Calculated properties

PBEsol gives zinc selenite [P21/c, no. 14] a density of 4.79 g/cm^3. When ZnSeO3 (β) is measured, the density is 4.71 g/cm³.
r²SCAN+U predicts that MnNpF6 [Fm-3m, no. 225] has a density of 4.31 g/cm^3.
r2SCAN gives KGdPt3Sn [R3m, no. 160] a density of 12.23 g/cm^3, an E_coh of 4.87 eV/atom and a total DOS at the Fermi energy of 0.51 per eV per atom.
PBEsol gives NiRu2Ga3 [P-3m1, no. 164] a density of 10.09 g/cm^3, a mean nearest-neighbour distance of 2.528 angstrom, an a of 4.185 angstrom, a cell parameter along the c axis of 5.103 angstrom, an average bond length from Ru to its 8 closest atoms of 2.559 angstrom and an average bond length from Ni to its 8 closest atoms of 2.559 angstrom.
r²SCAN+U gives Li3V2O5 [C2/c, no. 15] a density of 3.98 g/cm^3.
r2SCAN gives cubic perovskite potassium vanadium trifluoride a density of 3.47 g/cm^3, an energy above the convex hull of competing phases of -16 meV atom⁻¹ and an E_coh of 4.73 eV/atom.
PBE predicts that KMg2Au4 [I4/mmm, no. 139] has a density of 9.81 g/cm^3, an energy above the convex hull of competing phases of 106 meV atom⁻¹, an E_coh of 2.67 eV/atom and a total DOS at the Fermi energy of 0.24 per eV per atom.
r2SCAN gives PdBeAs [P4/nmm] a density of 7.46 g/cm^3, an E_coh of 3.76 eV/atom and a total DOS at the Fermi energy of 0.321 per eV per atom.
r2SCAN predicts that Cs12Zr6AsF33 [P1, no. 1] has a density of 4.35 g/cm^3, an energy above the convex hull of competing phases of 25 meV atom⁻¹ and an E_coh of 4.96 eV/atom.
r²SCAN+rVV10 gives BePtTe3 [R-3, no. 148] a density of 7.61 g/cm^3, an energy above the convex hull of competing phases of 178 meV atom⁻¹, an E_coh of 3.74 eV/atom and a total DOS at the Fermi energy of 0.17 per eV per atom.
r2SCAN predicts that CdSbSe2I [R3m, no. 160] has a density of 5.74 g/cm^3, an energy above the convex hull of competing phases of 45 meV atom⁻¹ and an E_coh of 2.46 eV/atom.
PBEsol gives Sc2Tl2C [P-3m1, no. 164] a density of 8.71 g/cm^3 and a total DOS at the Fermi energy of 0.52 per eV per atom.
r2SCAN gives Ti5Te4 [I4/m, no. 87] a density of 6.18 g/cm^3, an energy above the convex hull of competing phases of -72 meV atom⁻¹ and an E_coh of 4.39 eV/atom.
PBE gives LuRhIn [Pnma, no. 62] a density of 10.46 g/cm^3, an energy above the convex hull of competing phases of -25 meV atom⁻¹, an E_coh of 4.78 eV/atom and a total DOS at the Fermi energy of 0.47 per eV per atom.
r2SCAN predicts that Ba3BiAs [Pnma, no. 62] has a density of 5.07 g/cm^3, an energy above the convex hull of competing phases of 1 meV atom⁻¹ and an E_coh of 3.51 eV/atom.
r²SCAN+U gives TlMnO3 [R-3, no. 148] a density of 8.84 g/cm^3 and a total DOS at the Fermi energy of 0.09 per eV per atom.